Calculated properties

Crystal & System & Theory & Mean in-plane Young's modulus of the sheet [N/m] \\
\hline
PbFI & 2D slab & r2SCAN & 46.72 \\